First-principles data

Li2BeGeSe4 (I-4)
functional: r2SCAN+D3(BJ)
hole mass (harmonic mean over directions): 0.482 m_e

calcium lithium phosphide (CaLi₄P₂) (C2/m)
functional: DFT (PBEsol)
hole mass (harmonic mean over directions): 0.401 m_e

ordered In₀.₂Ga₀.₈N (Cm)
functional: r2SCAN meta-GGA
hole mass (harmonic mean over directions): 0.354 m_e

aluminum gallium vanadium oxide (AlGaV₂O₈) (C2/m)
functional: r2SCAN+D3(BJ)-ATM
hole mass (harmonic mean over directions): 1.832 m_e
highest zone-centre vibration of the computed cell: 980.2 cm⁻¹
energy of mixing from GaVO4 and AlVO4 in the Cmcm structure: -0.499 meV/atom

KPbIrH6 (P3m1)
functional: mBJ
hole mass (harmonic mean over directions): 2.931 m_e

In2GaAl2As5 (I-4m2)
functional: mBEEF
hole mass (harmonic mean over directions): 0.161 m_e

aluminium tantalate (AlTaO₄) (P1), keeping the GaTaO₄ lattice
functional: DFT (PBEsol)
hole mass (harmonic mean over directions): 2.845 m_e

aluminum bismuth selenide (AlBiSe) (Pnma)
functional: DFT (PBEsol)
hole mass (harmonic mean over directions): 0.258 m_e
median energy of the optical transitions: 3.117 eV